Crystal  Symmetry  Functional  Refractive index n_a at 589 nm  n (E ∥ b, λ = 589 nm)  Refractive index along the c axis at 589 nm
C9H8S3  P212121  r2SCAN+rVV10 shifted to the HSE06 gap  2.13  2.18  1.86